Simulation summary

* orthorhombic Ca1 Mn2 O10 P2 (Fddd): r2SCAN+U net magnetization 0.00 μB/atom
* rhombohedral Co8 Ti1 Y3 (R3m), at a pressure of 5 GPa: r²SCAN (remark: doubtful) net magnetization 0.60 μB/atom
* tetragonal Ag1 Co1 Rh6 (P4/mmm): GGA-PBEsol (remark: not the ground state) net magnetization 0.00 μB/atom
* TlCr(SeO4)2 (P-3): r²SCAN net magnetization 0.00 μB/atom
* monoclinic Cu6 S8 Se4 Sn3 Zn3 (Cm): HSE net magnetization 0.00 μB/atom
* tetragonal Al2 Co1 Fe1 (P4/mmm): GGA-PBEsol net magnetization 0.13 μB/atom
* PbS2 (I4/mcm): HSE net magnetization 0.00 μB/atom
* orthorhombic ordered CdTe0.75Se0.25 (Pmm2): r2SCAN+rVV10 net magnetization 0.00 μB/atom
* triclinic Gd6 I10 Ir1 (P-1): r2SCAN+rVV10 net magnetization 0.00 μB/atom
* tetragonal Ca1 Li2 S4 Si1 (I-42m): r2SCAN+rVV10 net magnetization 0.00 μB/atom
* hexagonal In1 Tm2 (P63/mmc), at a pressure of 4 GPa: HISS (remark: doubtful: the cells may be in different spin or electronic states, so their differences needn't come from the stated change) net magnetization 1.00 μB/atom
* La2Mo2O7 (Pnnm): r2SCAN+U net magnetization 0.00 μB/atom
* orthorhombic Nb2 O4 Rb1 (Amm2): r²SCAN net magnetization 0.00 μB/atom
* monoclinic Co4 Fe1 Ge1 (C2/m): GGA-PBEsol net magnetization 1.23 μB/atom
* rhombohedral Ce1 Rb1 S2 (R-3m): r2SCAN+rVV10 net magnetization 0.25 μB/atom
* triclinic In2 Sc4 Zr1 (P-1): r²SCAN net magnetization 0.00 μB/atom